Calculated properties

With SCAN+rVV10, we obtain for rhombohedral Ru2N (R-3m, No. 166) (P = 8 GPa) a DOS within ~0.2 eV of EF of 1.010 states/eV per atom and an average Fermi velocity of 4.541 10⁵ m/s.
With r2SCAN+U, we obtain for NiSeO2 (P1) an electron occupation of the 3d subshell per nickel atom of 8.3, a mean energy of the filled nickel 3d states measured from the valence band edge of -3.65 eV, an electron occupation of the 4p subshell per selenium atom of 3.1, a mean energy of the filled selenium 4p states measured from the valence band edge of -3.58 eV, an electron occupation of the 2p subshell per oxygen atom of 4.8 and a mean energy of the filled oxygen 2p states measured from the valence band edge of -3.92 eV.
With r²SCAN, we obtain for tetragonal Pt3NbCa2Si4 (P-4m2, No. 115) an absorption cross section per unit volume of a small sphere in water from 400 to 700 nm of 20 μm²/μm³ and an absorption cross section per unit volume of a small sphere in water from 700 to 1350 nm of 5.3 μm²/μm³.
Calculations on rhombohedral MoS2(0001)/monoclinic SrAl4O7(110) with r2SCAN+rVV10 yield a W_sep of 0.433 J/m², a shortest interfacial contact distance of 2.56 Å and an interface dipole barrier of -0.190 eV.
Calculations on orthorhombic Ni2SrSi (Pmmn, No. 59) with r²SCAN yield a C11 of 200 GPa, a C12 of 51.2 GPa, a C13 of 36.4 GPa, a C22 of 129 GPa, a C23 of 51.4 GPa and a C33 of 113 GPa.
With r2SCAN+SOC, we obtain for valence-band holes in monoclinic HgC4N3H5Cl2 (P2_1/m, No. 11) a max. power factor/τ (T = 300 K) of 15 ×10¹⁰ W/(m K² s), a max. power factor/τ (T = 600 K) of 31 ×10¹⁰ W/(m K² s) and a max. power factor/τ (T = 900 K) of 37 ×10¹⁰ W/(m K² s).
Calculations on orthorhombic Ni2Mg3Tb2 (Cmmm, No. 65) with r²SCAN yield an unscreened plasma energy of the conduction electrons of 4.33 eV, a smallest eigenvalue of the unscreened plasma frequency tensor of 3.70 eV, a lowest plasmon energy of 12.13 eV, a plasmonic FOM (−Re ε/Im ε) at 633 nm of 0.58, an opaque-surface solar absorptance α_sol of 33 % and a T_lum (film thickness 10 nm) of 25 %.
Calculations on tetragonal CuPd6Mo (P4/mmm, No. 123) with r²SCAN yield a CIE 1976 lightness of 88, an a* value of -1, a colour coordinate b* of 3 and a C* of 3.